Simulation summary

Compound  Space group  Case  Method  Remark  Substitution energy [eV]
ordered Cd0.2Hg0.4Zn0.4S  R3m  Al_Cd, site fraction 1/4  HSE  -  -0.3
Y5Se5S2  C2/m  Te substituting for S, 1 in 6  DFT-LDA  doubtful: it includes the strain energy of another functional's geometry  1.8
AgCuCdSiS4  I-4  Tl_Cd, site fraction 1/4  r²SCAN+rVV10  -  1.3
HfCuGaAl  Pmmm  Zn_Ga, site fraction 1/8  rev-vdW-DF2  doubtful: it includes the strain energy of another functional's geometry  0.5